{"compound": "amorphous Fe70B30", "method": "r²SCAN", "remark": "a learned potential made the glass", "vibrational contribution to the entropy at 300 K [k_B per atom]": 2.67, "zero-point energy (ZPE) [meV per atom]": 56.0}
{"compound": "amorphous Al0.53Si0.39B0.08O0.956N0.493", "method": "r2SCAN+rVV10", "remark": "a learned potential made the glass", "vibrational contribution to the entropy at 300 K [k_B per atom]": 1.47, "zero-point energy (ZPE) [meV per atom]": 102}
{"compound": "amorphous Ta52Ge26Ti22 oxide", "method": "r2SCAN+rVV10", "remark": "a learned potential made the glass", "vibrational contribution to the entropy at 300 K [k_B per atom]": 2.33, "zero-point energy (ZPE) [meV per atom]": 74.5}
{"compound": "amorphous Si oxynitride with 21% N", "method": "r2SCAN+rVV10", "remark": "a learned potential made the glass", "vibrational contribution to the entropy at 300 K [k_B per atom]": 1.55, "zero-point energy (ZPE) [meV per atom]": 106}
{"compound": "amorphous Al40Si40Ca20 oxide", "method": "r2SCAN+rVV10", "remark": "a learned potential made the glass", "vibrational contribution to the entropy at 300 K [k_B per atom]": 1.83, "zero-point energy (ZPE) [meV per atom]": 92.1}
{"compound": "amorphous W50Ir40Au10 (at.%)", "method": "r²SCAN", "remark": "a learned potential made the glass; some cells are partly ordered", "vibrational contribution to the entropy at 300 K [k_B per atom]": 4.77, "zero-point energy (ZPE) [meV per atom]": 24.1}
{"compound": "amorphous As39Te33Se28 (at.%)", "method": "r2SCAN+rVV10", "remark": "a learned potential made the glass", "vibrational contribution to the entropy at 300 K [k_B per atom]": 5.39, "zero-point energy (ZPE) [meV per atom]": 22.9}
{"compound": "amorphous (ZnO)0.693(In2O3)0.222(Al2O3)0.085", "method": "r2SCAN+rVV10", "remark": "a learned potential made the glass", "vibrational contribution to the entropy at 300 K [k_B per atom]": 2.63, "zero-point energy (ZPE) [meV per atom]": 63.0}
{"compound": "amorphous (SiO2)0.645(GeO2)0.262(Al2O3)0.093", "method": "r2SCAN+rVV10", "remark": "a learned potential made the glass", "vibrational contribution to the entropy at 300 K [k_B per atom]": 1.85, "zero-point energy (ZPE) [meV per atom]": 96.3}
{"compound": "amorphous (In2O3)0.429(SnO2)0.571", "method": "r2SCAN+rVV10", "remark": "a learned potential made the glass", "vibrational contribution to the entropy at 300 K [k_B per atom]": 2.55, "zero-point energy (ZPE) [meV per atom]": 63.8}
{"compound": "amorphous (In2O3)0.399(HfO2)0.35(ZnO)0.252", "method": "r2SCAN+rVV10", "remark": "a learned potential made the glass", "vibrational contribution to the entropy at 300 K [k_B per atom]": 2.69, "zero-point energy (ZPE) [meV per atom]": 61.1}
{"compound": "amorphous (ZrO2)0.557(La2O3)0.139(Al2O3)0.127(HfO2)0.177", "method": "r2SCAN+rVV10", "remark": "a learned potential made the glass", "vibrational contribution to the entropy at 300 K [k_B per atom]": 2.36, "zero-point energy (ZPE) [meV per atom]": 68.3}
{"compound": "amorphous Fe71Zr7B22 (at.%)", "method": "r²SCAN", "remark": "a learned potential made the glass", "vibrational contribution to the entropy at 300 K [k_B per atom]": 2.97, "zero-point energy (ZPE) [meV per atom]": 49.6}
{"compound": "amorphous In12Ge16Se72 (at.%)", "method": "r2SCAN+rVV10", "remark": "a learned potential made the glass", "vibrational contribution to the entropy at 300 K [k_B per atom]": 4.97, "zero-point energy (ZPE) [meV per atom]": 26.4}
{"compound": "amorphous (La2O3)0.613(BaO)0.29(HfO2)0.097", "method": "r2SCAN+rVV10", "remark": "a learned potential made the glass", "vibrational contribution to the entropy at 300 K [k_B per atom]": 3.39, "zero-point energy (ZPE) [meV per atom]": 45.9}
{"compound": "amorphous W61Ni39 (at.%)", "method": "r²SCAN", "remark": "a learned potential made the glass; some cells are partly ordered", "vibrational contribution to the entropy at 300 K [k_B per atom]": 4.20, "zero-point energy (ZPE) [meV per atom]": 30.0}
{"compound": "amorphous Fe60Co20P20", "method": "r²SCAN", "remark": "a learned potential made the glass; some cells are partly ordered", "vibrational contribution to the entropy at 300 K [k_B per atom]": 3.36, "zero-point energy (ZPE) [meV per atom]": 40.2}
{"compound": "amorphous Al2SiO5", "method": "r2SCAN+rVV10", "remark": "a learned potential made the glass", "vibrational contribution to the entropy at 300 K [k_B per atom]": 1.59, "zero-point energy (ZPE) [meV per atom]": 96.1}
{"compound": "amorphous Si35Se65 (at.%)", "method": "r2SCAN+rVV10", "remark": "a learned potential made the glass", "vibrational contribution to the entropy at 300 K [k_B per atom]": 4.08, "zero-point energy (ZPE) [meV per atom]": 40.2}
{"compound": "amorphous Ge9Te84S7 (at.%)", "method": "r2SCAN+rVV10", "remark": "a learned potential made the glass", "vibrational contribution to the entropy at 300 K [k_B per atom]": 5.93, "zero-point energy (ZPE) [meV per atom]": 19.3}
{"compound": "amorphous (HfO2)0.53(ZrO2)0.34(TiO2)0.13", "method": "r2SCAN+rVV10", "remark": "a learned potential made the glass", "vibrational contribution to the entropy at 300 K [k_B per atom]": 2.33, "zero-point energy (ZPE) [meV per atom]": 68.8}
{"compound": "amorphous Si51H49 (1.983 g/cc)", "method": "r2SCAN+rVV10", "remark": "a learned potential made the glass", "vibrational contribution to the entropy at 300 K [k_B per atom]": 1.62, "zero-point energy (ZPE) [meV per atom]": 136}
{"compound": "amorphous B46H29C15N10 (1.851 g/cc)", "method": "r2SCAN+rVV10", "remark": "a learned potential made the glass", "vibrational contribution to the entropy at 300 K [k_B per atom]": 0.773, "zero-point energy (ZPE) [meV per atom]": 180}
{"compound": "amorphous Zr66Ta34 (at.%)", "method": "r²SCAN", "remark": "a learned potential made the glass; some cells are partly ordered", "vibrational contribution to the entropy at 300 K [k_B per atom]": 4.97, "zero-point energy (ZPE) [meV per atom]": 22.8}
{"compound": "amorphous Ge34Se30Te26S10", "method": "r2SCAN+rVV10", "remark": "a learned potential made the glass", "vibrational contribution to the entropy at 300 K [k_B per atom]": 4.94, "zero-point energy (ZPE) [meV per atom]": 27.1}
{"compound": "amorphous Ni56Mo21B23 (at.%)", "method": "r²SCAN", "remark": "a learned potential made the glass", "vibrational contribution to the entropy at 300 K [k_B per atom]": 3.05, "zero-point energy (ZPE) [meV per atom]": 49.4}
{"compound": "amorphous (Al2O3)0.201(Ta2O5)0.188(HfO2)0.347(SiO2)0.264", "method": "r2SCAN+rVV10", "remark": "a learned potential made the glass", "vibrational contribution to the entropy at 300 K [k_B per atom]": 2.10, "zero-point energy (ZPE) [meV per atom]": 81.7}
{"compound": "amorphous Si10B75N15 (at.%, 2.677 g/cc)", "method": "r2SCAN+rVV10", "remark": "a learned potential made the glass", "vibrational contribution to the entropy at 300 K [k_B per atom]": 0.955, "zero-point energy (ZPE) [meV per atom]": 121}
{"compound": "amorphous (TiO2)0.646(HfO2)0.312(Ta2O5)0.042", "method": "r2SCAN+rVV10", "remark": "a learned potential made the glass", "vibrational contribution to the entropy at 300 K [k_B per atom]": 2.20, "zero-point energy (ZPE) [meV per atom]": 72.6}
{"compound": "amorphous Ge8Sb36Te56 (at.%)", "method": "r2SCAN+rVV10", "remark": "a learned potential made the glass", "vibrational contribution to the entropy at 300 K [k_B per atom]": 5.99, "zero-point energy (ZPE) [meV per atom]": 17.6}
{"compound": "amorphous (HfO2)0.726(Ta2O5)0.274", "method": "r2SCAN+rVV10", "remark": "a learned potential made the glass", "vibrational contribution to the entropy at 300 K [k_B per atom]": 2.45, "zero-point energy (ZPE) [meV per atom]": 69.7}
{"compound": "amorphous Si42Al34Sr24 oxide", "method": "r2SCAN+rVV10", "remark": "a learned potential made the glass", "vibrational contribution to the entropy at 300 K [k_B per atom]": 2.02, "zero-point energy (ZPE) [meV per atom]": 89.4}